1. La2NiPt3Sb4 (P-4m2): r²SCAN bare intraband plasma frequency ħω_p 3.61 eV, smallest eigenvalue of the unscreened plasma frequency tensor 2.63 eV, first (lowest) plasmon energy 14.57 eV, solar-weighted absorptance of an optically thick sample 46 %, visible light transmittance of a 10 nm film 28 %, hyperbolic bandwidth 0.00 eV
2. YIrGa3 (P21/m): r²SCAN bare intraband plasma frequency ħω_p 4.31 eV, smallest eigenvalue of the unscreened plasma frequency tensor 2.67 eV, first (lowest) plasmon energy 14.90 eV, −ε1/ε2 at 633 nm 0.00, solar-weighted absorptance of an optically thick sample 41 %, visible light transmittance of a 10 nm film 25 %
3. Pd3BiTe (P2/m): r²SCAN bare intraband plasma frequency ħω_p 4.05 eV, smallest eigenvalue of the unscreened plasma frequency tensor 3.55 eV, first (lowest) plasmon energy 13.04 eV, −ε1/ε2 at 633 nm 0.24, solar-weighted absorptance of an optically thick sample 39 %, visible light transmittance of a 10 nm film 31 %
4. Ni9Zn2Sn (P4/mmm): r²SCAN bare intraband plasma frequency ħω_p 4.01 eV, smallest eigenvalue of the unscreened plasma frequency tensor 3.59 eV, first (lowest) plasmon energy 14.71 eV, −ε1/ε2 at 633 nm 0.56, solar-weighted absorptance of an optically thick sample 32 %, visible light transmittance of a 10 nm film 23 %
5. Sr2Pt4Zn3In (P-4m2): r²SCAN bare intraband plasma frequency ħω_p 4.32 eV, smallest eigenvalue of the unscreened plasma frequency tensor 3.58 eV, first (lowest) plasmon energy 10.72 eV, −ε1/ε2 at 633 nm 0.58, solar-weighted absorptance of an optically thick sample 35 %, visible light transmittance of a 10 nm film 31 %
6. Ba3Pd3In8 (Immm): r²SCAN bare intraband plasma frequency ħω_p 2.74 eV, smallest eigenvalue of the unscreened plasma frequency tensor 2.49 eV, first (lowest) plasmon energy 10.75 eV, −ε1/ε2 at 633 nm 0.13, solar-weighted absorptance of an optically thick sample 42 %, visible light transmittance of a 10 nm film 23 %
7. ScHf3Ti2 (P-62m): r²SCAN bare intraband plasma frequency ħω_p 2.53 eV, smallest eigenvalue of the unscreened plasma frequency tensor 2.16 eV, first (lowest) plasmon energy 8.11 eV, solar-weighted absorptance of an optically thick sample 42 %, visible light transmittance of a 10 nm film 18 %, hyperbolic bandwidth 0.00 eV
8. B2 PrMg: r²SCAN bare intraband plasma frequency ħω_p 3.48 eV, first (lowest) plasmon energy 10.90 eV, −ε1/ε2 at 633 nm 0.27, solar-weighted absorptance of an optically thick sample 41 %, visible light transmittance of a 10 nm film 25 %, ⟨ε2^inter⟩ (800–2500 nm) 29